Calculated properties

## Co5Ni (space group P-62m)
r2SCAN meta-GGA results
mean energy for a set of vacant lattice sites: 1.83 eV

## SmNiSi3 (space group I4mm)
r2SCAN meta-GGA results
mean energy for a set of vacant lattice sites: 1.17 eV

## YMgIn (space group P-62m)
r2SCAN meta-GGA results
mean energy for a set of vacant lattice sites: 1.77 eV

## Ti5Si4 (space group P41212)
r2SCAN meta-GGA results
mean energy for a set of vacant lattice sites: 2.32 eV

## La4InSb2 (space group I-42d)
r2SCAN+rVV10 results
mean energy for a set of vacant lattice sites: 1.73 eV

## Zr3Ga3Al (space group C2/m)
r2SCAN meta-GGA results
mean energy for a set of vacant lattice sites: 1.87 eV

## ReRh (space group Pmma)
r2SCAN meta-GGA results
mean energy for a set of vacant lattice sites: 2.78 eV

## Zr5Ge3 (space group P63/mcm)
DFT (PBEsol) results
mean energy for a set of vacant lattice sites: 2.44 eV

## Ca3Al2Si2 (space group Immm)
r2SCAN meta-GGA results
mean energy for a set of vacant lattice sites: 1.74 eV

## NbCoAl (space group Pnma)
r2SCAN meta-GGA results
mean energy for a set of vacant lattice sites: 2.52 eV